Simulation summary

With r2SCAN, we obtain for La₂MgZn₃Ge₄ in P4̄m2, no. 115 an energy above hull of 41 meV/atom, a cohesive energy of 3.48 eV/atom, a states at Fermi level of 0.31 per eV per atom, an unenhanced Sommerfeld coefficient of 7.2 mJ/(mol K²) and a density of 6.37 g/cm³.
With r2SCAN, we obtain for LaAg7Ga5 in Imm2 an energy above hull of 66 meV/atom, a cohesive energy of 3.10 eV/atom, a states at Fermi level of 0.30 per eV per atom, an unenhanced Sommerfeld coefficient of 9.4 mJ/(mol K²) and a density of 8.79 g/cm³.
With r2SCAN, we obtain for La₄Cd₃Tl in R3̄m, no. 166 an energy above hull of 6 meV/atom, a cohesive energy of 3.05 eV/atom, a states at Fermi level of 0.94 per eV per atom, an unenhanced Sommerfeld coefficient of 17.68 mJ/(mol K²), a density of 7.42 g/cm³ and a formation energy with spin-orbit coupling of -0.434 eV/atom.
Calculations on HfTi₃Sb₂As₂ in P3m1, no. 156 with r2SCAN yield an energy above hull of 2 meV/atom, a cohesive energy of 4.77 eV/atom, a states at Fermi level of 0.38 per eV per atom, an unenhanced Sommerfeld coefficient of 7.12 mJ/(mol K²), a density of 7.51 g/cm³ and a formation energy with spin-orbit coupling of -0.867 eV/atom.
Calculations on Nb2Ru3In2 in R-3m with r2SCAN yield an energy above hull of 56 meV/atom, a cohesive energy of 5.50 eV/atom, a states at Fermi level of 0.39 per eV per atom, an unenhanced Sommerfeld coefficient of 6.44 mJ/(mol K²) and a density of 9.57 g/cm³.
Calculations on Hf₃NiPt₂Zn₃ in P6̄2m, no. 189 with r2SCAN yield an energy above hull of 23 meV/atom, a cohesive energy of 5.12 eV/atom, a states at Fermi level of 0.56 per eV per atom, an unenhanced Sommerfeld coefficient of 11.79 mJ/(mol K²), a density of 13.27 g/cm³ and a formation energy with spin-orbit coupling of -0.731 eV/atom.
Calculations on LuIrGe in Pnma, no. 62 with r2SCAN yield an energy above hull of 0.0 meV/atom, a cohesive energy of 6.13 eV/atom, a states at Fermi level of 0.28 per eV per atom, an unenhanced Sommerfeld coefficient of 1.95 mJ/(mol K²), a density of 13.7 g/cm³ and a formation energy with spin-orbit coupling of -1.013 eV/atom.
With r2SCAN, we obtain for CaGeN in P4/nmm an energy above hull of 33 meV/atom, a cohesive energy of 4.36 eV/atom, a states at Fermi level of 0.17 per eV per atom, an unenhanced Sommerfeld coefficient of 1.20 mJ/(mol K²) and a density of 4.42 g/cm³.
With r2SCAN, we obtain for Ta₃MnFe₂ in Cmmm, no. 65 an energy above hull of 44 meV/atom, a cohesive energy of 6.13 eV/atom, a states at Fermi level of 0.57 per eV per atom, an unenhanced Sommerfeld coefficient of 8.10 mJ/(mol K²), a density of 13.78 g/cm³ and a formation energy with spin-orbit coupling of -0.077 eV/atom.
With r2SCAN, we obtain for La₈AuAl₂ in C2/m, no. 12 an energy above hull of 34 meV/atom, a cohesive energy of 4.15 eV/atom, a states at Fermi level of 0.83 per eV per atom, an unenhanced Sommerfeld coefficient of 21.6 mJ/(mol K²), a density of 6.49 g/cm³ and a formation energy with spin-orbit coupling of -0.332 eV/atom.
With r2SCAN+U, we obtain for Eu3Ti2O5 in Immm an energy above hull of 40 meV/atom, a states at Fermi level of 0.34 per eV per atom, an unenhanced Sommerfeld coefficient of 8.1 mJ/(mol K²) and a density of 7.31 g/cm³.
Calculations on VCrAlC in P6₃mc, no. 186 with r2SCAN yield an energy above hull of 74 meV/atom, a cohesive energy of 5.19 eV/atom, a states at Fermi level of 0.50 per eV per atom, an unenhanced Sommerfeld coefficient of 4.76 mJ/(mol K²) and a density of 5.05 g/cm³.
With r2SCAN, we obtain for Zr₂IrZn₆ in P3̄m1, no. 164 an energy above hull of 93 meV/atom, a cohesive energy of 3.38 eV/atom, a states at Fermi level of 0.39 per eV per atom, an unenhanced Sommerfeld coefficient of 8.37 mJ/(mol K²), a density of 8.96 g/cm³ and a formation energy with spin-orbit coupling of -0.348 eV/atom.
With r2SCAN, we obtain for MnCu₅ in Cmmm, no. 65 an energy above hull of 25 meV/atom, a cohesive energy of 3.79 eV/atom, a states at Fermi level of 0.34 per eV per atom, an unenhanced Sommerfeld coefficient of 4.80 mJ/(mol K²) and a density of 8.58 g/cm³.
Calculations on Zr₂Au₂In in P4/mbm, no. 127 with r2SCAN yield an energy above hull of 45 meV/atom, a cohesive energy of 4.70 eV/atom, a states at Fermi level of 0.50 per eV per atom, an unenhanced Sommerfeld coefficient of 5.95 mJ/(mol K²), a density of 11.14 g/cm³ and a formation energy with spin-orbit coupling of -0.613 eV/atom.
Calculations on Sc₂Rh₆B in Fm3̄m, no. 225 with r2SCAN yield an energy above hull of 0.0 meV/atom, a cohesive energy of 6.02 eV/atom, a states at Fermi level of 0.59 per eV per atom, an unenhanced Sommerfeld coefficient of 12.51 mJ/(mol K²) and a density of 9.44 g/cm³.